* Ru-Rh-Ga compound Ru2RhGa3 (space group P4/mmm): r2SCAN convex hull distance ΔE_hull 9 meV atom⁻¹, crystal binding energy relative to isolated atoms 4.91 eV per atom, total DOS at the Fermi energy 0.60 per eV per atom, band value of the electronic specific heat coefficient 8.46 mJ/(mol K²), density ρ 10.56 g/cm^3
* Sr-Al compound Sr3Al4 (space group Immm): r2SCAN convex hull distance ΔE_hull 48 meV atom⁻¹, crystal binding energy relative to isolated atoms 3.06 eV per atom, total DOS at the Fermi energy 0.56 per eV per atom, band value of the electronic specific heat coefficient 9.31 mJ/(mol K²), density ρ 2.80 g/cm^3
* Sc-Rh-Zn compound Sc3RhZn (space group Cmcm): r2SCAN convex hull distance ΔE_hull 63 meV atom⁻¹, crystal binding energy relative to isolated atoms 4.34 eV per atom, total DOS at the Fermi energy 0.70 per eV per atom, band value of the electronic specific heat coefficient 8.30 mJ/(mol K²), density ρ 5.29 g/cm^3
* Mg-Pt-Al compound MgPt4Al3 (space group Pmma): r2SCAN convex hull distance ΔE_hull 66 meV atom⁻¹, crystal binding energy relative to isolated atoms 5.40 eV per atom, total DOS at the Fermi energy 0.25 per eV per atom, band value of the electronic specific heat coefficient 4.64 mJ/(mol K²), density ρ 12.59 g/cm^3, formation enthalpy with spin-orbit coupling -0.969 eV per atom
* Y-Cu-In compound Y2CuIn3 (space group P3m1): r2SCAN convex hull distance ΔE_hull 7 meV atom⁻¹, crystal binding energy relative to isolated atoms 3.76 eV per atom, total DOS at the Fermi energy 0.15 per eV per atom, band value of the electronic specific heat coefficient 2.10 mJ/(mol K²), density ρ 6.82 g/cm^3
* copper tin sulfide Cu2SnS3 (space group Cmc2_1): r2SCAN 50 K vibrational entropy 25.8 J/(mol K), 100 K vibrational entropy 70.8 J/(mol K), 200 K vibrational entropy 145.8 J/(mol K), 298 K vibrational entropy 198.0 J/(mol K), 600 K vibrational entropy 298.2 J/(mol K), 1000 K vibrational entropy 373.8 J/(mol K) [measured: Cu2SnS3 (phase not stated): standard entropy = 196.3 J/(mol K) (298 K, EMF)]
* ThSc3Ru4 (space group R-3m): r2SCAN convex hull distance ΔE_hull 0.0 meV atom⁻¹, crystal binding energy relative to isolated atoms 6.02 eV per atom, total DOS at the Fermi energy 0.41 per eV per atom, band value of the electronic specific heat coefficient 7.76 mJ/(mol K²), density ρ 9.10 g/cm^3, formation enthalpy with spin-orbit coupling -0.625 eV per atom
* Hf-Fe-In compound HfFe2In (space group P4/mmm), constrained to the TiFe2In lattice: PBEsol+DMFT linear specific heat coefficient γ 25.540 mJ/(mol K²)
* W-Co-Pt compound WCo2Pt (space group P4/mmm): PBEsol+DMFT linear specific heat coefficient γ 4.840 mJ/(mol K²)
* La7Pt2Au2 (space group Imm2): r2SCAN convex hull distance ΔE_hull 43 meV atom⁻¹, crystal binding energy relative to isolated atoms 4.96 eV per atom, total DOS at the Fermi energy 0.95 per eV per atom, band value of the electronic specific heat coefficient 24.6 mJ/(mol K²), density ρ 8.66 g/cm^3, formation enthalpy with spin-orbit coupling -0.800 eV per atom
* Ti-Ta-Bi compound Ti4TaBi2 (space group I4/mcm): r2SCAN convex hull distance ΔE_hull 137 meV atom⁻¹, crystal binding energy relative to isolated atoms 4.54 eV per atom, total DOS at the Fermi energy 0.72 per eV per atom, band value of the electronic specific heat coefficient 11.90 mJ/(mol K²), density ρ 8.77 g/cm^3, formation enthalpy with spin-orbit coupling -0.059 eV per atom
* chalcopyrite BeSiN2 (space group I-42d): PET-OMAD-S (machine-learned potential) lowest zone-center optical phonon frequency (negative if imaginary) 423.6 1/cm, directionally averaged linear coefficient of thermal expansion (CTE) at room temperature 3.185 ×10⁻⁶ K⁻¹, Grüneisen parameter at room temperature 0.821, isobaric heat capacity at room temperature 52.12 J/(mol K), 298.15 K entropy 30.256 J/(mol K)